Simulation summary

compound & space group & functional & result \\
\hline
Hf$_2$ZrTiO$_8$ & Cm & DFT-PBEsol & volume of the unit cell 320.4 Å³; number of formula units Z 2; volume per atom 13.35 Å³ \\
AgCuReCl$_6$ & P2$_1$ & optB86b-vdW & unit cell volume (18 atoms) 405.0 Å³; volume per atom 22.50 Å³ \\
Na$_3$LuI$_6$ & R3 & r²SCAN+SOC & unit cell volume (hexagonal axes) 1153 Å³; number of formula units Z 3; volume per atom 38.43 Å³ \\
NbSeSCl$_2$ & P-1 & vdW-DF3-opt2 & unit-cell volume (Z = 2) 227.1 Å³; volume per atom 22.71 Å³ \\
MgZnS$_2$ & P-4m2 & DFT (r2SCAN) & unit cell volume (4 atoms) 84.36 Å³ \\
Cu$_3$Al & P4/mmm & PET-OMat-S (machine-learned potential) & unit cell volume (Z = 1) 49.65 Å³ \\
LuTaO$_4$ & P2/c & PET-OMAD-S (machine-learned potential) & volume of the conventional unit cell (Z = 2) 149.6 Å³ \\
Cu$_3$Au$_3$Sn$_4$Si$_6$P$_{12}$ & R3m & hybrid DFT (HSE06) & volume of the conventional unit cell (hexagonal axes) 1593 Å³; number of formula units Z 3; volume per atom 18.96 Å³ \\
Pd4Al & I4/m & PET-OMat-S (machine-learned potential) & cell volume 149.7 Å³; number of atoms in the cell 10 \\
LiCePd$_2$P$_2$ & P-3m1 & DFT (r2SCAN) & conventional cell volume (Z = 1) 98.34 Å³ \\
Ba$_6$SnO$_8$ & Fm-3m & rigid-ion Morse (force field) & cell volume V 1254 Å³; number of formula units Z 4 \\
Mo$_2$SeS$_3$ & Cm & PBE+D3(BJ) & unit cell volume (24 atoms) 429.1 Å³ \\
HfPdAgAl & P4$_2$/mmc & DFT-PBEsol & volume of the unit cell (Z = 2) 133.2 Å³ \\
SrCaSn & Pnma & DFT-PBEsol & unit cell volume 405.5 Å³; number of atoms in the cell 12; volume per atom 33.79 Å³ \\
InBAs$_2$ & P-4m2 & DFT (r2SCAN) & cell volume V 81.37 Å³; number of formula units Z 1 \\
Cu$_3$Al$_4$SbSe$_6$ & R3 & DFT (r2SCAN) & volume of the unit cell (hexagonal axes) 950.5 Å³; number of formula units Z 3 \\
LiMn$_3$Fe$_4$O$_{12}$ & Im-3 & PBE+U & volume of the conventional unit cell 414.8 Å³; number of atoms in the cell 40 \\
Mg$_2$CdZn$_3$Se$_6$ & P31m & DFT (LDA) & cell volume V (12 atoms) 283.9 Å³ \\
Rb$_2$ZrClBr$_5$ & I4mm & vdW-DF & unit cell volume (18 atoms) 656.8 Å³ \\
chalcopyrite MgGeAs$_2$ & - & SevenNet-0+D3(BJ) (machine-learned potential) & conventional cell volume 391.6 Å³; number of atoms in the cell 16 \\
TaVRu2 & Fm-3m & DFT (r2SCAN) & unit-cell volume (16 atoms) 237.0 Å³; volume per atom 14.81 Å³ \\
HfSH$_2$ & R3m & PET-OMAD-S (machine-learned potential) & volume of the unit cell (hexagonal axes) 127.3 Å³; number of atoms in the cell 12 \\
chalcopyrite CuAlS$_2$ & I-42d & vdW-DF2 & unit cell volume (16 atoms) 322.2 Å³ \\
Na$_4$Ga$_3$Ge$_3$O$_{12}$Br & P-43n & DFT (r2SCAN) & volume of the conventional unit cell (Z = 2) 772.8 Å³ \\
ScSnTe$_3$ & P-31m & rev-vdW-DF2 & unit cell volume 331.6 Å³; number of atoms in the cell 10 \\
Ga4NP3 & R3m & hybrid DFT (HSE06) & unit cell volume (hexagonal axes) 433.4 Å³; number of formula units Z 3 \\
Y5W4Mo2O26 & P-1 & r²SCAN+U & unit cell volume 1066 Å³; number of formula units Z 2 \\
sanmartinite (ZnWO$_4$) & - & r²SCAN+D4 & unit cell volume 130.4 Å³; number of formula units Z 2 \\
ZrSe2 & P42/nmc & DFT (LDA) & conventional cell volume 136.4 Å³; number of formula units Z 2 \\
SrLaTa$_2$O$_3$N$_3$ & Pmc2$_1$ & hybrid DFT (HSE06) & unit-cell volume (20 atoms) 262.2 Å³ \\
Sr2ZrTaO6 & P4/mmm & DFT-PBEsol & unit cell volume (10 atoms) 135.7 Å³; volume per atom 13.57 Å³ \\
Hf$_3$VZn$_8$ & R3m & DFT (r2SCAN) & unit-cell volume (hexagonal axes, Z = 3) 560.9 Å³ \\